Calculated properties

Ta4NbSn2 (#166) by r2SCAN meta-GGA => average volume per atom 19 Å3/atom
Au2AlGaS4 (#23) by r²SCAN+D3(BJ) => average volume per atom 21 Å3/atom
LaBi2 (#65) by r²SCAN+rVV10 => average volume per atom 32 Å3/atom
spinel CdFe2O4 (Fd-3m) by r²SCAN+U => average volume per atom 12 Å3/atom